First-principles data

diamond cubic silicon (Fd$\bar{3}$m, No. 227), S$_{\mathrm{Si}}$-C$_{\mathrm{i}}$
functional: HSE06 hybrid DFT
remark: S_Si–C_i can rearrange into a lower defect
total spin moment for q = +1: 1 Bohr magnetons

Na3Sr3Bi2Sb (P-62m)
functional: r2SCAN+rVV10
Sr quadrupolar coupling constant C$_Q$ (absolute value): 29.3 MHz
maximum strontium nuclear quadrupole resonance (NQR) frequency: 4.88 MHz
EFG tensor eigenvalue V$_{zz}$ for Bi: -3.65 ×10²¹ V/m²
bismuth electric field gradient (EFG) asymmetry parameter: 0.00
Bi quadrupolar coupling constant C$_Q$ (absolute value): 37.3 MHz
maximum bismuth nuclear quadrupole resonance (NQR) frequency: 6.21 MHz